1. Mn2Ga6P (P2221): DFT-r2SCAN total spin moment 0.00 μB per formula unit
2. InTlS2 (I4cm): DFT-r2SCAN total spin moment 0.00 μB per formula unit
3. VTa6Au3O19 (P63/m): r2SCAN+rVV10 magnetic moment 0.00 μB per formula unit
4. B2 TiAu (Pm-3m): HSEsol (remark: doubtful; another spin order may be lower) net magnetic moment 1.34 μB/formula unit
5. D03 NiFe3: DFT-PBEsol total spin moment 8.44 μB/formula unit
6. BaSn2P2 (P42mc): DFT-r2SCAN total magnetic moment 0.00 μB per formula unit
7. BaSc2Se4O12 (P-1): DFT-r2SCAN net moment per formula unit 0.00 μB
8. Mn2YO5 (Pbam): DFT-r2SCAN magnetic moment 0.00 μB/formula unit
9. MnTh2N4 (I4/mmm): DFT-r2SCAN net magnetic moment per formula unit 0.00 μB
10. Sc3LaO6 (Pc): DFT-r2SCAN net moment 0.00 μB per formula unit
11. stibiocolumbite (NbSbO4): DFT-HSE06 total magnetic moment 0.00 μB/formula unit
12. MgCs2S3 (P21/c): r2SCAN+rVV10 magnetic moment 0.00 μB per formula unit
13. Ru3MnTi2 (P4/mmm): mBEEF (remark: another spin order may be lower) net magnetic moment per formula unit 3.61 μB
14. CsPr2Ag3Te5 (Cmcm): r2SCAN+rVV10 (remark: 4f moments left out) magnetic moment per formula unit 0.00 μB
15. Mo2Nb2C3 (I4/mmm): DFT-r2SCAN magnetic moment 0.00 μB per formula unit
16. TiSc2NiO6 (R3): r2SCAN+U total spin moment per formula unit 0.00 μB
17. CoScH3 (Cmcm): DFT-r2SCAN magnetic moment 0.00 μB/formula unit
18. Nd2Tb4O10 (P2/m): r2SCAN+rVV10 (remark: 4f moments left out) magnetic moment 0.00 μB/formula unit
19. Cu2RbSi (R-3m): DFT-r2SCAN total spin moment 0.00 μB per formula unit
20. AuUCsTe3 (Cmcm): v2-sregTM (remark: other calculations of this phase find no net moment) total magnetic moment per formula unit 2.00 μB
21. Be4CoNb (Cmmm): DFT-r2SCAN magnetic moment 0.00 μB/formula unit
22. In2Hg2Ba (I4/mmm): DFT-r2SCAN magnetic moment per formula unit 0.00 μB
23. Cd2HgS3 (Cc): r2SCAN+rVV10 net moment 0.00 μB/formula unit
24. Zn4CuMn3 (Im-3m): MS2 magnetic moment per formula unit 0.00 μB